First-principles data

With r2SCAN, against HSE06's band edges, we obtain for an interstitial N atom in BCa3O3Sb (space group P6_3/mmc) a defect's acceptor level, above the valence-band top of 0.79 eV and a defect's deepest level, from the nearer band edge of 0.79 eV.
Calculations on Pd on Ga's site in CuGaTeSe (space group I212121) with r2SCAN+rVV10, against HSE06's band edges yield a defect's acceptor level, above the valence-band top of 0.24 eV and a defect's deepest level, from the nearer band edge of 0.24 eV.